Calculations on Sr3As4 (space group Fdd2) with r2SCAN+rVV10 yield a mass per unit volume of 4.72 g/cm³, an E_hull (compound itself excluded from the hull) of -24 meV atom⁻¹ and a cohesive energy E_c of 3.75 eV per atom.

With r2SCAN+rVV10, we obtain for Sr4IrPt3 (space group P63/mmc) a mass per unit volume of 8.65 g/cm³, an E_hull (compound itself excluded from the hull) of 43 meV atom⁻¹, a cohesive energy E_c of 4.90 eV per atom and a total density of states (TDOS) at E_F of 0.29 per eV per atom.

Calculations on MgPtAu4 (space group Amm2) with r2SCAN yield a mass per unit volume of 16.59 g/cm³, a cohesive energy E_c of 3.83 eV per atom and a total density of states (TDOS) at E_F of 0.19 per eV per atom.

With r2SCAN, we obtain for Ba2CuMoO6 (space group I4/mmm) a mass per unit volume of 6.58 g/cm³ and a cohesive energy E_c of 5.45 eV per atom.